## Y2Ru2Ga3 (C2/m)
r2SCAN results
formation energy: -0.62 eV per atom

## La5Sn3As (P63/mcm)
r2SCAN results
formation energy: -1.10 eV per atom

## Ba2YMoO6 (C2/m)
r2SCAN+U results
formation energy: -3.09 eV per atom

## AgCu (Pm-3m)
PBEsol results
formation energy: 0.12 eV per atom

## NbNi2Ir (Pmmn)
r2SCAN results
formation energy: -0.41 eV per atom

## Zr2V2C3 (C2/m)
r2SCAN results
formation energy: -0.74 eV per atom

## Sr3Ce2UN6 (C2/m)
r2SCAN results
formation energy: -1.45 eV per atom

## TiO (titanium monoxide) (P1)
r2SCAN+U results
formation energy: -2.53 eV per atom
lab value: TiO (phase not stated): formation enthalpy = -518.4 kJ/mol (298 K)

## Zr4VMo5Ir2 (Amm2)
r2SCAN results
formation energy: -0.40 eV per atom

## Ba2CuTeO6 (C2/m)
rVV10 results
formation energy: -1.95 eV per atom

## VMo7(P2O7)8 (P-1)
r2SCAN+U results
formation energy: -2.35 eV per atom

## CdHfO3 (Cmcm)
LAK results
remark: doubtful: it includes the strain energy of another functional's geometry
formation energy: -2.83 eV per atom

## ordered BaMg0.25Zn0.75Ge (Imm2)
PBEsol results
formation energy: -0.49 eV per atom

## LaCmS3 (Pnma)
r2SCAN results
formation energy: -2.40 eV per atom

## Ta2VIr3Ge3 (Imm2)
r2SCAN results
formation energy: -0.65 eV per atom

## ErYO2Br2 (P4mm)
r2SCAN+rVV10 results
formation energy: -3.29 eV per atom

## Li2Mn(CO3)(SO4) (P21/m)
r2SCAN+U results
formation energy: -1.94 eV per atom

## MnCu5 (Cmmm)
r2SCAN results
formation energy: -0.01 eV per atom

## HfTi3O5 (Pm)
r2SCAN+U results
formation energy: -2.91 eV per atom

## Hf4Zr2S3 (P-1)
AM05 results
remark: doubtful: it includes the strain energy of another functional's geometry
formation energy: -1.05 eV per atom

## gaudefroyite (Ca4Mn3O3(BO3)3(CO3))
r2SCAN+U results
formation energy: -2.72 eV per atom

## KInI2 (P4/mmm)
r2SCAN+rVV10 results
formation energy: -1.08 eV per atom

## Y5Sn2Ge2 (Cmce)
r2SCAN results
formation energy: -0.93 eV per atom

## LaY5IrSe2 (Amm2)
r2SCAN results
formation energy: -1.02 eV per atom